Formula & Space group & Method & L* value & CIELAB a* & CIELAB b* & CIELAB chroma C* \\
\hline
Sr4Bi2Sb & I-42d & r2SCAN+rVV10 & 64 & -7 & -8 & 11 \\
Li$_4$RhH$_4$ & I4/m, #87 & DFT-r2SCAN & 58 & -3 & 11 & 11 \\